r2SCAN run on Ba2MgCu3Sn4 intermetallic [No. 115] finished: energy above the convex hull = 69 meV atom⁻¹, atomisation energy per atom = 3.44 eV per atom, density of states at the Fermi energy = 0.43 per eV per atom, unrenormalised electronic heat capacity coefficient = 10.2 mJ/(mol K²), mass per unit volume = 6.48 g/cm^3, ΔHf (incl. SOC) = -0.390 eV per atom
r2SCAN run on Pd12SiBi3 [No. 123] finished: energy above the convex hull = 83 meV atom⁻¹, atomisation energy per atom = 4.04 eV per atom, density of states at the Fermi energy = 0.69 per eV per atom, unrenormalised electronic heat capacity coefficient = 26.1 mJ/(mol K²), mass per unit volume = 12.14 g/cm^3, ΔHf (incl. SOC) = -0.210 eV per atom
r2SCAN run on Co2NiPd6 intermetallic [No. 12] finished: energy above the convex hull = 33 meV atom⁻¹, atomisation energy per atom = 4.30 eV per atom, density of states at the Fermi energy = 0.72 per eV per atom, unrenormalised electronic heat capacity coefficient = 15.21 mJ/(mol K²), mass per unit volume = 10.81 g/cm^3
r2SCAN run on Ca3Cu8Ag intermetallic [No. 160] finished: energy above the convex hull = 70 meV atom⁻¹, atomisation energy per atom = 3.43 eV per atom, density of states at the Fermi energy = 0.52 per eV per atom, unrenormalised electronic heat capacity coefficient = 14.8 mJ/(mol K²), mass per unit volume = 6.37 g/cm^3
r2SCAN run on CdBa3Te2O9 [No. 164] finished: energy above the convex hull = 87 meV atom⁻¹, atomisation energy per atom = 4.54 eV per atom, density of states at the Fermi energy = 0.013 per eV per atom, unrenormalised electronic heat capacity coefficient = 0.4 mJ/(mol K²), mass per unit volume = 6.74 g/cm^3, ΔHf (incl. SOC) = -2.050 eV per atom
r2SCAN run on lanthanum gold zinc germanide (La2Au3ZnGe4) [No. 115] finished: energy above the convex hull = 9 meV atom⁻¹, atomisation energy per atom = 4.14 eV per atom, density of states at the Fermi energy = 0.29 per eV per atom, unrenormalised electronic heat capacity coefficient = 6.7 mJ/(mol K²), mass per unit volume = 9.79 g/cm^3, ΔHf (incl. SOC) = -0.648 eV per atom
r2SCAN run on Pd2NbGa intermetallic [No. 123] finished: energy above the convex hull = 74 meV atom⁻¹, atomisation energy per atom = 4.83 eV per atom, density of states at the Fermi energy = 0.59 per eV per atom, unrenormalised electronic heat capacity coefficient = 5.56 mJ/(mol K²), mass per unit volume = 10.24 g/cm^3
r2SCAN run on manganese silicide (Mn2Si) [No. 139] finished: energy above the convex hull = 141 meV atom⁻¹, atomisation energy per atom = 3.91 eV per atom, density of states at the Fermi energy = 0.30 per eV per atom, unrenormalised electronic heat capacity coefficient = 2.16 mJ/(mol K²), mass per unit volume = 6.38 g/cm^3 [experiment: Mn2Si (phase not stated): density 6.2 g/cm³ (288 K)]
r2SCAN run on titanium vanadium zinc nitride (Ti2VZnN) [No. 123] finished: energy above the convex hull = 40 meV atom⁻¹, atomisation energy per atom = 4.96 eV per atom, density of states at the Fermi energy = 0.28 per eV per atom, unrenormalised electronic heat capacity coefficient = 3.25 mJ/(mol K²), mass per unit volume = 5.68 g/cm^3
r2SCAN run on La2Ag3 intermetallic [No. 139] finished: energy above the convex hull = 47 meV atom⁻¹, atomisation energy per atom = 3.53 eV per atom, density of states at the Fermi energy = 0.76 per eV per atom, unrenormalised electronic heat capacity coefficient = 8.90 mJ/(mol K²), mass per unit volume = 7.83 g/cm^3
r2SCAN+rVV10 run on Cs2PdICl6 [I4/mmm] finished: energy above the convex hull = 81 meV atom⁻¹, atomisation energy per atom = 2.83 eV per atom, density of states at the Fermi energy = 0.20 per eV per atom, unrenormalised electronic heat capacity coefficient = 4.6 mJ/(mol K²), mass per unit volume = 3.78 g/cm^3, ΔHf (incl. SOC) = -1.305 eV per atom
r2SCAN run on Nb14MoSn intermetallic [No. 123] finished: energy above the convex hull = 34 meV atom⁻¹, atomisation energy per atom = 6.23 eV per atom, density of states at the Fermi energy = 1.12 per eV per atom, unrenormalised electronic heat capacity coefficient = 42.4 mJ/(mol K²), mass per unit volume = 8.70 g/cm^3, ΔHf (incl. SOC) = -0.043 eV per atom
r2SCAN run on Ta [Im-3m] finished: energy above the convex hull = 9 meV atom⁻¹, atomisation energy per atom = 7.96 eV per atom, density of states at the Fermi energy = 1.23 per eV per atom, unrenormalised electronic heat capacity coefficient = 2.89 mJ/(mol K²), mass per unit volume = 16.65 g/cm^3, ΔHf (incl. SOC) = -0.001 eV per atom [experiment: cohesive energy 185 kcal/mol, or 8.02 eV per atom (298 K), Sommerfeld coefficient 6.15 mJ/(mol K²), density 16600 kg/m³ (at STP)]
r2SCAN run on LaRhCuGaSn [P4/nmm] finished: energy above the convex hull = 68 meV atom⁻¹, atomisation energy per atom = 4.51 eV per atom, density of states at the Fermi energy = 0.50 per eV per atom, unrenormalised electronic heat capacity coefficient = 5.95 mJ/(mol K²), mass per unit volume = 8.13 g/cm^3, ΔHf (incl. SOC) = -0.632 eV per atom
r2SCAN run on La2NiSn intermetallic [No. 62] finished: energy above the convex hull = 0.0 meV atom⁻¹, atomisation energy per atom = 4.61 eV per atom, density of states at the Fermi energy = 0.48 per eV per atom, unrenormalised electronic heat capacity coefficient = 4.52 mJ/(mol K²), mass per unit volume = 6.71 g/cm^3, ΔHf (incl. SOC) = -0.672 eV per atom
r2SCAN run on Ir2Rh2CoCa2B4 [No. 69] finished: energy above the convex hull = 79 meV atom⁻¹, atomisation energy per atom = 5.94 eV per atom, density of states at the Fermi energy = 0.41 per eV per atom, unrenormalised electronic heat capacity coefficient = 10.6 mJ/(mol K²), mass per unit volume = 8.93 g/cm^3, ΔHf (incl. SOC) = -0.585 eV per atom
r2SCAN run on Mg4IrIn intermetallic [No. 15] finished: energy above the convex hull = 70 meV atom⁻¹, atomisation energy per atom = 2.95 eV per atom, density of states at the Fermi energy = 0.35 per eV per atom, unrenormalised electronic heat capacity coefficient = 4.92 mJ/(mol K²), mass per unit volume = 5.25 g/cm^3, ΔHf (incl. SOC) = -0.219 eV per atom
r2SCAN run on WRu2Ir intermetallic [No. 63] finished: energy above the convex hull = 0.0 meV atom⁻¹, atomisation energy per atom = 7.16 eV per atom, density of states at the Fermi energy = 0.65 per eV per atom, unrenormalised electronic heat capacity coefficient = 6.12 mJ/(mol K²), mass per unit volume = 16.96 g/cm^3, ΔHf (incl. SOC) = -0.237 eV per atom
r2SCAN run on ScMg4Ag5 intermetallic [No. 123] finished: energy above the convex hull = 11 meV atom⁻¹, atomisation energy per atom = 2.74 eV per atom, density of states at the Fermi energy = 0.37 per eV per atom, unrenormalised electronic heat capacity coefficient = 8.8 mJ/(mol K²), mass per unit volume = 6.14 g/cm^3
r2SCAN run on MgIrIn [Fddd] finished: energy above the convex hull = 57 meV atom⁻¹, atomisation energy per atom = 4.10 eV per atom, density of states at the Fermi energy = 0.37 per eV per atom, unrenormalised electronic heat capacity coefficient = 2.64 mJ/(mol K²), mass per unit volume = 9.45 g/cm^3, ΔHf (incl. SOC) = -0.346 eV per atom
r2SCAN run on Sc6PdAg5 intermetallic [No. 65] finished: energy above the convex hull = 3 meV atom⁻¹, atomisation energy per atom = 3.92 eV per atom, density of states at the Fermi energy = 0.69 per eV per atom, unrenormalised electronic heat capacity coefficient = 19.4 mJ/(mol K²), mass per unit volume = 6.48 g/cm^3
r2SCAN run on HfCuZn [P-62m] finished: energy above the convex hull = 0.0 meV atom⁻¹, atomisation energy per atom = 4.17 eV per atom, density of states at the Fermi energy = 0.49 per eV per atom, unrenormalised electronic heat capacity coefficient = 3.48 mJ/(mol K²), mass per unit volume = 10.9 g/cm^3, ΔHf (incl. SOC) = -0.257 eV per atom
r2SCAN run on ZrAuZn intermetallic [No. 71] finished: energy above the convex hull = 19 meV atom⁻¹, atomisation energy per atom = 4.04 eV per atom, density of states at the Fermi energy = 0.46 per eV per atom, unrenormalised electronic heat capacity coefficient = 3.27 mJ/(mol K²), mass per unit volume = 11.17 g/cm^3, ΔHf (incl. SOC) = -0.544 eV per atom
r2SCAN run on VCr3Ir12 intermetallic [No. 123] finished: energy above the convex hull = 6 meV atom⁻¹, atomisation energy per atom = 6.61 eV per atom, density of states at the Fermi energy = 0.68 per eV per atom, unrenormalised electronic heat capacity coefficient = 25.8 mJ/(mol K²), mass per unit volume = 18.9 g/cm^3, ΔHf (incl. SOC) = -0.321 eV per atom
r2SCAN run on HfCu2Zn [P63/mmc] finished: energy above the convex hull = 9 meV atom⁻¹, atomisation energy per atom = 4.11 eV per atom, density of states at the Fermi energy = 0.46 per eV per atom, unrenormalised electronic heat capacity coefficient = 4.36 mJ/(mol K²), mass per unit volume = 10.43 g/cm^3, ΔHf (incl. SOC) = -0.206 eV per atom
r2SCAN run on YFePt6 [P4/mmm] finished: energy above the convex hull = 20 meV atom⁻¹, atomisation energy per atom = 6.02 eV per atom, density of states at the Fermi energy = 0.61 per eV per atom, unrenormalised electronic heat capacity coefficient = 11.60 mJ/(mol K²), mass per unit volume = 17.1 g/cm^3, ΔHf (incl. SOC) = -0.624 eV per atom
r2SCAN run on Co4Ni8Rh intermetallic [No. 12] finished: energy above the convex hull = 24 meV atom⁻¹, atomisation energy per atom = 4.73 eV per atom, density of states at the Fermi energy = 0.86 per eV per atom, unrenormalised electronic heat capacity coefficient = 26.3 mJ/(mol K²), mass per unit volume = 9.46 g/cm^3
r2SCAN run on iron ruthenium iridium germanide (FeRuIrGe) [No. 216] finished: energy above the convex hull = 44 meV atom⁻¹, atomisation energy per atom = 5.70 eV per atom, density of states at the Fermi energy = 0.54 per eV per atom, unrenormalised electronic heat capacity coefficient = 5.08 mJ/(mol K²), mass per unit volume = 12.95 g/cm^3, ΔHf (incl. SOC) = -0.195 eV per atom
r2SCAN run on CaNiRuP2 [I-4m2] finished: energy above the convex hull = 86 meV atom⁻¹, atomisation energy per atom = 4.85 eV per atom, density of states at the Fermi energy = 0.32 per eV per atom, unrenormalised electronic heat capacity coefficient = 3.80 mJ/(mol K²), mass per unit volume = 5.79 g/cm^3
r2SCAN run on TiTa2Sn intermetallic [No. 123] finished: energy above the convex hull = 70 meV atom⁻¹, atomisation energy per atom = 6.11 eV per atom, density of states at the Fermi energy = 0.72 per eV per atom, unrenormalised electronic heat capacity coefficient = 6.80 mJ/(mol K²), mass per unit volume = 12.01 g/cm^3, ΔHf (incl. SOC) = -0.143 eV per atom
r2SCAN run on NbPd4Zn5 intermetallic [No. 123] finished: energy above the convex hull = 34 meV atom⁻¹, atomisation energy per atom = 3.50 eV per atom, density of states at the Fermi energy = 0.30 per eV per atom, unrenormalised electronic heat capacity coefficient = 7.1 mJ/(mol K²), mass per unit volume = 9.80 g/cm^3
r2SCAN run on lithium calcium silicide (Li2CaSi) [No. 59] finished: energy above the convex hull = 0.0 meV atom⁻¹, atomisation energy per atom = 2.86 eV per atom, density of states at the Fermi energy = 0.11 per eV per atom, unrenormalised electronic heat capacity coefficient = 1.04 mJ/(mol K²), mass per unit volume = 1.64 g/cm^3